{"formula": "Sr2AlHF6", "sg": "No. 62", "xc": "HSE06", "theoretical energy gap [eV]": 6.08}